At the LAK level, α-Al2O3 in R-3c (-3.6% biaxial strain in the (0001) plane, other dimensions held) shows a directionally averaged hole effective mass (harmonic mean) of 1.250 m_0.
According to r2SCAN, cubic rubidium fluosilicate (+1% uniaxial strain along [001], other dimensions held) (remark: doubtful) has a directionally averaged hole effective mass (harmonic mean) of 9.158 m_0.
At the r2SCAN level, SnSi4Ge5 in I-4 (+0.5% uniaxial strain along [001]) shows a directionally averaged hole effective mass (harmonic mean) of 0.138 m_0, a strain energy per atom of 0.164 meV per atom and an axial stress under uniaxial loading (tensile positive) of 0.549 GPa.
According to PW91, InGaO3 in R3c (-1.5% biaxial strain in the (11-20) plane) (remark: doubtful) has a directionally averaged hole effective mass (harmonic mean) of 1.536 m_0.